| formula | symmetry | theory | result |
|---|---|---|---|
| Zr2SnSiO8 | Imm2 | rigid-ion Morse (force field) | unit-cell volume 277.0 Å³; number of atoms in the cell 24 |
| BaOsO5 | Cm | r2SCAN+rVV10 | unit-cell volume 217.8 Å³; number of formula units Z 2 |
| Ti4Nb4Ir | I4/mmm | SevenNet-l3i5 (machine-learned potential) | unit-cell volume 306.6 Å³; number of formula units Z 2; volume per atom 17.03 Å³ |
| InGa4AlN6 | P3m1 | GFN1-xTB (tight binding) | unit-cell volume 161.7 Å³; number of formula units Z 1; volume per atom 13.48 Å³ |
| rock-salt SrO | Fm-3m | PET-OMat-S (machine-learned potential) | unit-cell volume 140.9 Å³; number of atoms in the cell 8 |
| Y2NiPtC | P4/mmm | DFT (r2SCAN) | unit-cell volume (Z = 1) 88.28 Å³ |
| BaSrCuSF3 | P4/nmm | DFT (r2SCAN) | unit-cell volume 248.9 Å³; number of formula units Z 2 |
| NaBe4P3 | P-3m1 | DFT (r2SCAN) | unit-cell volume 116.6 Å³; number of formula units Z 1; volume per atom 14.58 Å³ |